Formula  Symmetry  System  Functional  Remark  Result
α-quartz silicon dioxide  #154  Li_i–Al_Si pair  DFT-HSE06  some electrons of Al_Si–Li_i(-2) may be the host's own; the host may rearrange around Li_i(-1)  Eb (energy cost of separating the pair) for Al_Si^- + Li_i^- → (Al_Si–Li_i)^2- -0.47 eV
zinc-blende gallium antimonide  #216  V_Ga–Zn_Ga pair  DFT-r2SCAN  -  Eb (energy cost of separating the pair) for Zn_Ga^- + V_Ga^2- → (Zn_Ga–V_Ga)^3- -0.36 eV; Eb (energy cost of separating the pair) for Zn_Ga^- + V_Ga^3- → (Zn_Ga–V_Ga)^4- -0.64 eV
calcium fluoride  #225  V_Ca–O_F pair  DFT-HSE06  O_F–v_Ca can rearrange into a lower defect; the host may rearrange around O_F(+2); the host may rearrange around v_Ca(+1); a lower state of v_Ca(+1) may be missing  Eb (energy cost of separating the pair) for Fermi level at the host's own trapped hole's level 2.13 eV
m-zirconium oxide  -  F_i–Ti_Zr pair  PBE0  Ti_Zr–F_i can rearrange into a lower defect; F_i can rearrange into a lower defect  Eb (energy cost of separating the pair) for Ti_Zr^0 + F_i^- → (Ti_Zr–F_i)^- 0.19 eV; Eb (energy cost of separating the pair) for Ti_Zr^- + F_i^- → (Ti_Zr–F_i)^2- 0.02 eV
hafnon (hafnium orthosilicate)  -  V_Hf–P_Si pair  DFT-HSE06  P_Si–v_Hf(-5) may not be converged; P_Si–v_Hf can rearrange into a lower defect; v_Hf(-4) may not be converged  Eb (energy cost of separating the pair) for P_Si^- + V_Hf^4- → (P_Si–V_Hf)^5- 0.07 eV
anatase (titania)  -  Y_Ti–Y_Ti pair  DFT-HSE06  -  Eb (energy cost of separating the pair) for Y_Ti^0 + Y_Ti^0 → (Y_Ti–Y_Ti)^0 0.20 eV; Eb (energy cost of separating the pair) for Y_Ti^- + Y_Ti^0 → (Y_Ti–Y_Ti)^- 0.05 eV; Eb (energy cost of separating the pair) for Y_Ti^- + Y_Ti^- → (Y_Ti–Y_Ti)^2- -0.11 eV
boron nitride  #216  Si_B–C_B pair  DFT-HSE06  -  Eb (energy cost of separating the pair) for p-type limit, EF = Ev -0.82 eV; Eb (energy cost of separating the pair) for EF = Ev + Eg/2 -0.82 eV; Eb (energy cost of separating the pair) for n-type limit, EF = Ec 1.82 eV; Eb (energy cost of separating the pair) for neutral defects 2.68 eV
cubic yttrium(III) oxide  #206  V_Y–N_O pair  DFT-HSE06  -  Eb (energy cost of separating the pair) for EF = Ev + Eg/2 0.95 eV; Eb (energy cost of separating the pair) for neutral defects 4.46 eV
IGZO  #10  Si_Ga–N_O pair, alloy with ordered site occupancy  DFT-HSE06  -  Eb (energy cost of separating the pair) for EF = Ev + Eg/2 0.02 eV; Eb (energy cost of separating the pair) for n-type limit, EF = Ec 0.64 eV; Eb (energy cost of separating the pair) for neutral defects 1.50 eV
hexagonal lanthanum(III) oxide  -  V_La–N_O pair  PBE0  the host may rearrange around N_O–v_La(0); the host may rearrange around N_O(+3); N_O(+3) may not be converged  Eb (energy cost of separating the pair) for N_O^3+ + V_La^3- → (N_O–V_La)^0 2.75 eV
germanium-I  -  Sb_Ge–P_Ge pair  DFT-HSE06  -  Eb (energy cost of separating the pair) for P_Ge^+ + Sb_Ge^+ → (P_Ge–Sb_Ge)^2+ -0.43 eV; Eb (energy cost of separating the pair) for P_Ge^+ + Sb_Ge^+ + 2 e⁻ → (P_Ge–Sb_Ge)^0 0.25 eV
beta-gallia  #12  Cl_O–Ca_Ga pair  DFT-HSE06  -  Eb (energy cost of separating the pair) for Ca_Ga^+ + Cl_O^+ → (Ca_Ga–Cl_O)^2+ 0.09 eV; Eb (energy cost of separating the pair) for Ca_Ga^0 + Cl_O^+ → (Ca_Ga–Cl_O)^+ 0.20 eV; Eb (energy cost of separating the pair) for Ca_Ga^- + Cl_O^+ → (Ca_Ga–Cl_O)^0 0.49 eV